Task: estimate the r2SCAN result for ScAgAu2 in Pmmn.
Answer: scandium 3d occupation number per atom 1.9, scandium 3d band centre (filled states only, Fermi level at zero) -2.57 eV, silver 4d occupation number per atom 9.8, silver 4d band centre (filled states only, Fermi level at zero) -4.99 eV, gold 5d occupation number per atom 9.7 and gold 5d band centre (filled states only, Fermi level at zero) -4.81 eV

Q: What does r2SCAN give for La8CoAg2 in C2/m?
A: The silver 4d occupation number per atom is 9.7 and the silver 4d band centre (filled states only, Fermi level at zero) is -5.12 eV.

Task: estimate the r2SCAN result for PtZn$_{2}$O$_{4}$ in No. 95.
Answer: zinc 3d occupation number per atom 9.9, mean energy of the filled zinc 3d states measured from the valence band edge -4.72 eV, platinum 5d occupation number per atom 7.6, mean energy of the filled platinum 5d states measured from the valence band edge -3.55 eV, oxygen 2p occupation number per atom 5.1 and mean energy of the filled oxygen 2p states measured from the valence band edge -3.69 eV

Q: What does r²SCAN+U give for red bronze KMo3O9 in C2/m?
A: The potassium 3p occupation number per atom is 6.0, the mean energy of the filled potassium 3p states measured from the valence band edge is -12.57 eV, the molybdenum 4d occupation number per atom is 3.4, the mean energy of the filled molybdenum 4d states measured from the valence band edge is -5.46 eV, the oxygen 2p occupation number per atom is 4.7 and the mean energy of the filled oxygen 2p states measured from the valence band edge is -4.09 eV.